Calculations on RbScTi₂O₆ (space group I4̄2m) with MACE-MPA-0 (machine-learned potential) yield a unit cell volume (20 atoms) of 231.1 Å³.
Calculations on Ca₂Pt₄AgGa₃ (space group P4̄m2) with r²SCAN yield a unit cell volume of 188.8 Å³ and a number of atoms in the cell of 10.
With CHGNet 0.3.0+D3(BJ) (machine-learned potential), we obtain for ZrSnSSe₃ (space group P3m1) a unit cell volume of 143.0 Å³ and a number of atoms in the cell of 6.
Calculations on Li₂NbVSe₄ (space group P6̄m2) with SevenNet-0 (machine-learned potential) yield a unit cell volume of 144.1 Å³ and a number of formula units Z of 1.
Calculations on CdSnSe₂Te (space group R3m) with rVV10 yield a unit cell volume (hexagonal axes, 15 atoms) of 415.1 Å³ and a volume per atom of 27.68 Å³.
With mBEEF, we obtain for InAl3P3As (space group Pm) a unit cell volume (8 atoms) of 177.8 Å³.
With r²SCAN, we obtain for Cd2Zn2SSe3 (space group P3m1) a unit cell volume of 198.9 Å³ and a number of atoms in the cell of 8.
Calculations on AlBP₂ (space group P6̄m2) with vdW-DF-cx yield a unit cell volume of 92.63 Å³ and a number of atoms in the cell of 4.
With r²SCAN, we obtain for NdIr3B2 (space group P6/mmm) a unit cell volume of 82.20 Å³ and a number of atoms in the cell of 6.
With GGA-PBE, we obtain for Ba₂Pt₂Al (space group Immm) a unit cell volume of 269.5 Å³ and a number of formula units Z of 2.
Calculations on BaSrInGa (space group Amm2) with r²SCAN yield a unit cell volume of 287.8 Å³, a number of atoms in the cell of 8 and a volume per atom of 35.98 Å³.
Calculations on AgTe4 (space group R-3m) with rev-vdW-DF2 yield a unit cell volume (hexagonal axes, 15 atoms) of 432.3 Å³.
Calculations on cubic Zn₃N₂ with r²SCAN yield a unit cell volume of 917.6 Å³ and a number of formula units Z of 16.
With MACE-MPA-0 (machine-learned potential), we obtain for P₂O₅ (space group C2/c) (remark: doubtful: it relaxed to a cell whose proportions differ from the given one's by over 8%) a unit cell volume (Z = 4) of 312.1 Å³.
With PBE+D3(BJ), we obtain for Al4Se3S (space group P-6m2) a unit cell volume (16 atoms) of 379.2 Å³ and a volume per atom of 23.70 Å³.
Calculations on Al₅As₄Sb (space group R3m) with GFN1-xTB (tight binding) yield a unit cell volume (hexagonal axes) of 671.7 Å³, a number of atoms in the cell of 30 and a volume per atom of 22.39 Å³.
Calculations on CdRhNiPb (space group F4̄3m) with LAK yield a unit cell volume of 289.3 Å³ and a number of atoms in the cell of 16.
Calculations on TiPt₂S₂Se₄ (space group P3m1) with r2SCAN+D3(BJ)-ATM yield a unit cell volume (9 atoms) of 189.6 Å³.
Calculations on Hf₂N (space group P3̄m1) with r²SCAN yield a unit cell volume (3 atoms) of 46.50 Å³.
With GGA-PBEsol, we obtain for Ge₃C (space group P3m1) a unit cell volume of 68.33 Å³ and a number of atoms in the cell of 4.
With r²SCAN, we obtain for Y₃O₄I (space group P4/mmm) a unit cell volume (8 atoms) of 144.2 Å³.
With HSE, we obtain for LaYSn₂ (space group P4/mmm) a unit cell volume (Z = 1) of 114.5 Å³.
With GGA-PBEsol, we obtain for MgPd₃Cu₂ (space group P3̄m1) a unit cell volume (Z = 1) of 81.85 Å³ and a volume per atom of 13.64 Å³.
Calculations on In (space group Im3̄m) with r²SCAN yield a unit cell volume of 53.24 Å³, a number of atoms in the cell of 2 and a volume per atom of 26.62 Å³.